DFT results

DFT-PBEsol predicts that MgZn2Se3 (space group I-4m2) has a static εr of 9.2.
DFT-r2SCAN gives Na2MgGeO4 (space group Pc) a volumetric mass density of 3.22 g/cm^3, a decomposition energy (negative if stable) of -6 meV per atom and a cohesive energy Ec of 4.60 eV atom⁻¹.